Computed values

crystal	space group	case	method	remark	result
thallium strontium neptunium bromide (Tl₂SrNpBr₈)	P2/m	-	r2SCAN+rVV10	-	energy above hull 88 meV/atom; cohesive energy 3.50 eV/atom; density 5.01 g/cm³
BiGaTeO₆	P312	Cr(Ga), in the growth regime where the defect forms most readily	r2SCAN with HSE06 band edges	further charges may be stable	formation energy with Fermi level at valence band top (charge +3) -1.15 eV; formation energy with Fermi level at valence band top (charge +2) -1.34 eV; formation energy with Fermi level at valence band top (charge +1) -1.05 eV; formation energy with Fermi level at valence band top (charge -1) 3.18 eV; formation energy with Fermi level at valence band top (charge -2) 6.00 eV
lanthanum europium copper sulfide (LaEuCuS₃)	Pnma	-	HSE06	-	theoretical band gap 1.16 eV
FrIn(SO₄)₂	C2/m	-	r2SCAN	-	field gradient Vzz (Fr) -17.3 ×10²¹ V/m²; field gradient's asymmetry (Fr) 0.64; field gradient Vzz (In) -1.30 ×10²¹ V/m²; field gradient's asymmetry (In) 0.88; quadrupole coupling size (In) 24.3 MHz; highest NQR line (In) 3.78 MHz
TaNb₄Au intermetallic	P2/m	-	r2SCAN	-	states at Fermi level with spin-orbit coupling 0.98 per eV per atom
Ta₃O₇F	Cmmm	-	r2SCAN	-	hole mass (along c) 1.4 m_e; hole mass (along a) 2.3 m_e; hole mass (along b) 5.8 m_e
RbBaSrO₆I	R3	-	WC	-	electron effective mass 0.62 m_e
FeRhPt2	P4/mmm	-	r2SCAN	-	sizes of spin moments (with spin-orbit coupling, Fe) 3.31 μB; sizes of spin moments (with spin-orbit coupling, Rh) 0.93 μB; sizes of spin moments (with spin-orbit coupling, Pt) 0.42 μB; net spin moment (with spin-orbit coupling) 4.92 μB per formula unit
Ca₃Ag₃Zn₈ intermetallic	Immm	-	r2SCAN	-	theoretical band gap 0.00 eV
Cs2TlMn2Cl7	I4/mmm	-	r2SCAN+U+rVV10	-	electron mass (in the ab plane) 3.2 m_e; electron mass (along c) 22 m_e
CuInGa₂ intermetallic	Cmcm	-	r2SCAN	metallic, and in good metals electrons carry most of the heat	bulk over shear modulus 6.09; longitudinal sound speed 3.44 km/s; transverse sound speed 1.26 km/s; mean sound speed 1.43 km/s; Debye temperature 164 K; minimum lattice thermal conductivity 0.49 W/(m K)
copper indium selenide (CuIn₂Se₄)	C2/m	-	r2SCAN+rVV10	-	resistivity times mean free path along worst axis 820 ×10⁻¹⁶ Ω m²
La₂Pd₅ intermetallic	Cccm	-	r2SCAN	-	states at the Fermi level 0.31 per eV per atom
thiospinel CoRh₂S₄	Fd3̄m	-	r2SCAN	-	bulk over shear modulus 2.04; longitudinal sound speed 5.63 km/s; transverse sound speed 3.06 km/s; mean sound speed 3.42 km/s; Debye temperature 396 K; minimum lattice thermal conductivity 0.99 W/(m K)
Hf₃SiN	Cmcm	-	r2SCAN	-	density 12.13 g/cm³; energy above competing phases -6 meV/atom; cohesive energy 6.96 eV/atom; states at Fermi level 0.40 per eV per atom
strontium copper gold arsenide (Sr₂CuAuAs₂)	P6̄m2	-	r2SCAN	-	sunlight absorbed by an opaque piece 61 %; daylight through a 10 nm film 24 %; width of hyperbolic range 0.00 eV; mean interband ε2 from 800 to 2500 nm 5.8